Simulation summary

Calculations on the Rh-Pt-Cu compound RhPtCu (P3m1) with DFT-r2SCAN yield a 4d orbital population per Rh atom (occupied states) of 8.2, an occupied Rh 4d band center relative to the Fermi level of -2.97 eV, a 5d orbital population per Pt atom (occupied states) of 9.0, an occupied Pt 5d band center relative to the Fermi level of -3.60 eV, a 3d orbital population per Cu atom (occupied states) of 9.8 and an occupied Cu 3d band center relative to the Fermi level of -2.39 eV.

Calculations on Ca<sub>i</sub> in Ca<sub>2</sub>TiO<sub>4</sub> (calcium titanium oxide) (Pnma) with r²SCAN with HSE06 band edges (remark: further charges may be stable) yield a double donor level (2+/1+) above E<sub>v</sub> of 4.51 eV, a double donor level (2+/1+) below E<sub>c</sub> of 1.32 eV, a donor level (1+/0) above E<sub>v</sub> of 5.25 eV and a donor level (1+/0) below E<sub>c</sub> of 0.58 eV.

With r²SCAN with HSE06 band edges, we obtain for Ga<sub>Cu</sub> in CuCdGaS<sub>3</sub> (copper cadmium gallium sulfide) (Cm) (remark: further charges may be stable) a transition level (2+/0) above E<sub>v</sub> of 1.22 eV and a transition level (2+/0) below E<sub>c</sub> of 0.20 eV.

Calculations on the calcium monosilicide/4H-SiC(000-1) contact with DFT-r2SCAN yield an interface energy E<sub>int</sub> of 1.87 J m⁻².

Calculations on S<sub>O</sub> in OII-HfO<sub>2</sub> (Wyckoff position 4c at (0.48, 0.25, 0.84)) with r²SCAN with HSE06 band edges (remark: further charges may be stable) yield a zero-phonon transition energy for electron capture by the q = +2 defect of 3.16 eV, a lattice relaxation energy for electron capture by the +2 charge state of 2.70 eV, an average vibrational quantum for electron capture by a centre of charge +2 of 43 meV, a HR factor S, lower limit (e⁻ capture, charge state +2) of 62.1 and a classical energy barrier to non-radiative electron capture by the defect in charge state +2 of 0.02 eV.

With r²SCAN+U, we obtain for Cu3CoF8 (P1) an elastic constant C<sub>44</sub> of 13.0 GPa, an elastic constant C<sub>55</sub> of 11.2 GPa, an elastic constant C<sub>66</sub> of 13.7 GPa, an elastic constant C<sub>14</sub> of 8.7 GPa, an elastic constant C<sub>15</sub> of 1.3 GPa and an elastic constant C<sub>16</sub> of -18.0 GPa.

With DFT-r2SCAN, we obtain for YRh<sub>4</sub>Ge<sub>2</sub> (yttrium rhodium germanide) (Pnma) a 4d orbital population per Y atom (occupied states) of 2.0, an occupied Y 4d band center relative to the Fermi level of -3.01 eV, a 4d orbital population per Rh atom (occupied states) of 8.4, an occupied Rh 4d band center relative to the Fermi level of -2.60 eV, a 4s orbital population per Ge atom (occupied states) of 1.3 and an occupied Ge 4s band center relative to the Fermi level of -9.78 eV.

Calculations on the Sc-Tl compound Sc<sub>5</sub>Tl<sub>6</sub> (Immm) with DFT-r2SCAN yield a total magnetic moment per atom of 0.00 Bohr magnetons per atom.